formula  symmetry  method  result
MgCdSe2  P1  r²SCAN  unit-cell volume 214.4 Å³; number of formula units Z 2; volume per atom 26.80 Å³
tI16-B2CO  -  mBEEF  cell volume (16 atoms) 102.3 Å³
Hg4ZnSe2Te3  Imm2  rev-vdW-DF2  unit-cell volume 655.5 Å³; number of formula units Z 2
Sr3CaSe4  Pm-3m  PBEsol  unit-cell volume 230.6 Å³; number of atoms in the cell 8
InBiSe2  R3m  PBEsol  volume of the conventional unit cell (hexagonal axes) 337.2 Å³; number of formula units Z 3
RaSrAl4O8  Imm2  r²SCAN  unit cell volume (28 atoms) 394.0 Å³
MgNiIr  Imma  r2SCAN+rVV10  conventional cell volume (12 atoms) 172.0 Å³
Nb3Os2Ir3  P42/n  r²SCAN  unit cell volume (32 atoms) 492.2 Å³